Calculated properties

crystal & space group & theory & CBM effective mass [m_e] \\
\hline
K2Au4AsP & P1 & r2SCAN & 0.40 \\